{"compound": "Ir₃Rh₂", "space_group": "I4/mmm", "method": "r2SCAN", "unit-cell volume (Z = 2) [Å³]": 140.8}
{"compound": "Y₄Hf₃", "space_group": "I4/mmm", "method": "HSE06", "remark": "doubtful: it relaxed to a cell whose proportions differ from the given one's by over 8%", "unit-cell volume [Å³]": 398.7, "number of atoms in the cell": 14, "volume per atom [Å³]": 28.48}
{"compound": "Al₂In₂SbTe₃", "space_group": "Imm2", "method": "PBEsol", "unit-cell volume [Å³]": 422.0, "number of atoms in the cell": 16, "volume per atom [Å³]": 26.37}
{"compound": "zircon-type PbThV₂O₈", "space_group": "I4̄m2", "method": "r2SCAN", "unit-cell volume [Å³]": 361.0, "number of formula units Z": 2}
{"compound": "Ni₅GaSb", "space_group": "P4/mmm", "method": "r2SCAN", "unit-cell volume [Å³]": 90.51, "number of atoms in the cell": 7}
{"compound": "half-Heusler HfNiSn", "method": "SevenNet-0 (machine-learned potential)", "unit-cell volume (Z = 4) [Å³]": 228.4}
{"compound": "Mn₂NiCuAl₂", "space_group": "C2/m", "method": "r2SCAN", "unit-cell volume [Å³]": 162.2, "number of formula units Z": 2}
{"compound": "Ca₃BeO", "space_group": "Pm3̄m", "method": "r2SCAN", "unit-cell volume (5 atoms) [Å³]": 108.3}
{"compound": "YPt₂Ni", "space_group": "P4/mmm", "method": "LDA", "unit-cell volume [Å³]": 61.64, "number of formula units Z": 1, "volume per atom [Å³]": 15.41}
{"compound": "YFeBr", "space_group": "P-3m1", "method": "r2SCAN+rVV10", "unit-cell volume [Å³]": 141.4, "number of atoms in the cell": 6, "volume per atom [Å³]": 23.56}
{"compound": "Ir₅Zn₂SiB₂", "space_group": "P4/mbm", "method": "r2SCAN", "unit-cell volume (Z = 2) [Å³]": 247.8}
{"compound": "MgLa2ZrO6", "space_group": "R-3", "method": "GAM", "unit-cell volume (hexagonal axes, 30 atoms) [Å³]": 410.2}